First-principles data

Within r2SCAN, the bismuth fluoride BiF3 [Pnma] is found to have a Bi-projected mean phonon frequency of 105 cm⁻¹ and a F-projected mean phonon frequency of 237 cm⁻¹.
Within r2SCAN, the lutetium scandium oxide Lu15ScO24 [C2] is found to have a Lu 5d electron count per atom (filled states) of 1.2, a centroid of the occupied Lu 5d PDOS (E_VBM = 0) of -2.64 eV, a Lu 4f electron count per atom (filled states) of 14, a centroid of the occupied Lu 4f PDOS (E_VBM = 0) of -1.63 eV, a Sc 3d electron count per atom (filled states) of 1.2 and a centroid of the occupied Sc 3d PDOS (E_VBM = 0) of -2.45 eV.